monoclinic AsP2Sb [Cm] by r2SCAN+rVV10 → nearest neighbours (P–P) 2.20 Å, nearest neighbours (As–P) 2.40 Å, nearest neighbours (Sb–P) 2.55 Å
monoclinic FMoO4Sc [C2/m] by r2SCAN → nearest neighbours (Mo–O) 1.76 Å, nearest neighbours (Sc–F) 2.03 Å
orthorhombic LaSn [Cmcm] by r2SCAN → nearest neighbours (Sn–Sn) 3.04 Å, nearest neighbours (La–Sn) 3.33 Å
tetragonal C14H18Cl2HgN2 [P-4b2] by r2SCAN+rVV10 → nearest neighbours (H–C) 1.08 Å, nearest neighbours (N–C) 1.34 Å, nearest neighbours (C–C) 1.39 Å, nearest neighbours (N–Hg) 2.28 Å, nearest neighbours (H–Cl) 2.59 Å
tetragonal Cd2SeTe [P-4m2] by r2SCAN+rVV10 → nearest neighbours (Cd–Se) 2.67 Å, nearest neighbours (Cd–Te) 2.80 Å
hexagonal Bi2CrY6 [P-62m] by r2SCAN+rVV10 → nearest neighbours (Y–Cr) 2.96 Å, nearest neighbours (Y–Bi) 3.23 Å
monoclinic H4LiRbZn [P21/m] by r2SCAN → nearest neighbours (Zn–H) 1.61 Å, nearest neighbours (Li–H) 1.82 Å, nearest neighbours (Rb–H) 2.80 Å
tetragonal Ag4EuIn8 [I4/mmm] by r2SCAN → nearest neighbours (Ag–In) 2.93 Å, nearest neighbours (Eu–In) 3.47 Å